DFT results

compound; symmetry; system; functional; remark; result
La2CuPtO6; No. 14; -; r2SCAN shifted to the HSE06 gap; -; "theoretical absorption onset energy minus bandgap 0.05 eV; direct optical absorption onset E_onset at 10 μm⁻¹ 2.33 eV; linear absorption coefficient (direct transitions, 589 nm) 0.00 per μm; η_max of an ideal 0.5 μm thick solar cell (direct transitions only) 17.5 %"
interface of InAlAs (In fraction 0.0625) with In0.6875Al0.1875Ga0.125As0.1875P0.8125 on InP(001); -; -; HSE06 + spin-orbit coupling; -; "Ec(second layer) - Ec(first layer) -0.197 eV; Ev(first layer) - Ev(second layer) 0.0233 eV; theoretical bandgap of the first layer 1.66 eV; theoretical bandgap of the second layer 1.49 eV"
Ca3BiSb; Pmmn; holes; r2SCAN + spin-orbit coupling; The undoped crystal's own electrons and holes change the coefficient by 10 μV/K or more up to 10¹⁸ per cm³ at 600 K and up to 10¹⁹ at 900 K, and the second set's often at heavier doping and lower temperature too. Those values hang on the gap, and on giving electrons and holes the same relaxation time. r2SCAN usually makes a gap too narrow; "highest power factor normalised by the relaxation time at 300 K 3.3 ×10¹⁰ W/(m K² s); highest power factor normalised by the relaxation time at 600 K 8.0 ×10¹⁰ W/(m K² s); highest power factor normalised by the relaxation time at 900 K 12 ×10¹⁰ W/(m K² s)"
MgCo6P4; P-6m2; -; r2SCAN; -; "dω_max/dP 4.1 cm-1/GPa; γi of the highest-frequency mode 1.89; lowest mode Grüneisen constant from 50 cm-1 upwards 1.15; modulus of volume elasticity 209 GPa"
indium antimonate (InSbO4); No. 63; on the lattice of InAsO4; MACE-MPA-0 (machine-learned potential); -; lowest zone-centre optic mode frequency (negative when imaginary) 90.67 cm^-1
Ra2SrSc2O6; No. 139; -; r2SCAN; -; "nearest-neighbour Sc–O distance 1.98 angstrom; nearest-neighbour Sr–O distance 2.64 angstrom; nearest-neighbour Ra–O distance 2.83 angstrom"
Y5N3O3; Pmm2; -; LAK; -; theoretical energy band gap 2.60 eV
ordered BaGe0.5Si0.5; No. 11; -; r2SCAN; -; theoretical energy band gap 0.00 eV
AgCuZnSiTe4; No. 82; electrons as charge carriers; r2SCAN + spin-orbit coupling; The undoped crystal's own electrons and holes change the coefficient by 10 μV/K or more up to 10¹⁸ per cm³ at 600 K and up to 10¹⁹ at 900 K, and the second set's often at heavier doping and lower temperature too. Those values hang on the gap, and on giving electrons and holes the same relaxation time. r2SCAN usually makes a gap too narrow. HSE06 gives these bands a gap of 0.79 eV; "highest power factor normalised by the relaxation time at 300 K 5.1 ×10¹⁰ W/(m K² s); highest power factor normalised by the relaxation time at 600 K 16 ×10¹⁰ W/(m K² s); highest power factor normalised by the relaxation time at 900 K 29 ×10¹⁰ W/(m K² s)"
CoNi5Al2; No. 139; -; optB88-vdW; doubtful: it includes the strain energy of another functional's geometry; E_f -0.38 eV/atom
NiPtSb4; No. 10; -; r2SCAN; -; ⟨ε2^inter⟩ (800–2500 nm) 21
h-boron nitride; -; C_N–H_i; PBE0; C_N–H_i(-2) is lower with its parts further apart; association energy for C_N[−] + H_i[−] → (C_N-H_i)[2−] (positive if bound) -0.72 eV
Eu3(BO3)2F3; No. 15; -; HSE06; -; theoretical energy band gap 2.88 eV
Ba4PtTi2O10; No. 64; v_O, site 8f at 0 0.23 0.35; DD-RSH-CAM; further charges may be stable; "(+/2+) CTL above the VBM 3.01 eV; (+/2+) CTL below the CBM 2.14 eV; (0/+) CTL above the VBM 3.28 eV; (0/+) CTL below the CBM 1.88 eV"
Zr3VF15; No. 167; -; r2SCAN+U; -; incompressibility 108 GPa
germanium carbide (GeC); No. 187; -; LDA; doubtful: it includes the strain energy of another functional's geometry; energy per atom referenced to the R3m structure 1173 meV atom⁻¹